Calculated properties

At the r2SCAN+rVV10 level, SrSbAs [Cmcm] shows a net magnetic moment of 0.00 μB per formula unit. At the r2SCAN+U level, PbFe$_2$O$_4$ [P1] shows a total spin moment of 0.00 μB per formula unit. According to r2SCAN meta-GGA, K$_2$CrIr$_3$As$_4$ [C222] has a total spin moment of 0.00 μB/formula unit. At the r2SCAN meta-GGA level, Pd3Au3Zn2Al4 [P-3m1] shows a total spin moment of 0.00 μB per formula unit. According to DFT (PBEsol), HfCoNiSi2 [I-4m2] has a magnetic moment of 0.47 μB/formula unit. At the r2SCAN meta-GGA level, BaBi$_2$O$_2$F$_4$ [I4/mmm] shows a magnetic moment of 0.00 μB per formula unit. At the vdW-DF3-opt2 level, HfS$_5$ [Cmcm] shows a net magnetic moment of 0.00 μB/formula unit. According to r2SCAN+U, TiRuO$_4$ [P$\bar{4}$2$_1$m] has a total magnetic moment per formula unit of 0.00 μB. According to HSE12, Co$_3$RuAg$_6$Cu$_6$ [Pm] (remark: another spin order may be lower) has a magnetic moment of 7.18 μB per formula unit. According to r2SCAN+D4, Hg$_3$Sb$_2$F$_{12}$ [P$\bar{1}$] has a total magnetic moment per formula unit of 0.00 μB. According to r2SCAN meta-GGA, ScCr$_2$B$_4$ [Immm] has a net moment per formula unit of 0.00 μB. At the r2SCAN meta-GGA level, Y2Ru3Si [P63/mmc] shows a total magnetic moment of 1.89 μB per formula unit. At the HSE06+D3 level, HgAu$_2$SnTe$_2$Se$_2$ [C2] shows a net magnetic moment of 0.00 μB/formula unit. According to r2SCAN+U, CoTiF$_6$ [R$\bar{3}$] has a magnetic moment of 0.00 μB/formula unit. At the r2SCAN meta-GGA level, PrNi2Sn2 [I4/mmm] (remark: 4f moments left out) shows a net magnetic moment of 0.00 μB/formula unit. At the HISS level, ScMnGe [Pnma] (remark: not the ground state) shows a total magnetic moment of 3.89 μB/formula unit. According to r2SCAN meta-GGA, Ba2InO3Cl [P4/nmm] has a total spin moment per formula unit of 0.00 μB. At the r2SCAN+U level, La$_7$ScMo$_6$O$_{30}$ [R$\bar{3}$] shows a total magnetic moment per formula unit of 0.00 μB. At the r2SCAN meta-GGA level, Ca$_2$AlTiSi$_2$O$_9$F [P1] shows a net magnetic moment of 0.00 μB/formula unit. According to r2SCAN+rVV10, ZrNF [R$\bar{3}$m] has a total magnetic moment per formula unit of 0.00 μB. At the DFT-LDA level, Cr$_2$MnP$_3$ [P$\bar{3}$m1] shows a magnetic moment of 0.00 μB per formula unit. According to DFT (PBE), GeS$_2$ [Pm] has a magnetic moment per formula unit of 0.00 μB. According to r2SCAN meta-GGA, HfFeB$_3$ [Cmcm] has a total spin moment of 0.00 μB per formula unit. At the PBE+U level, LiNi$_6$Ag$_2$F$_{18}$ [P321] (remark: another spin order may be lower) shows a magnetic moment per formula unit of 3.00 μB.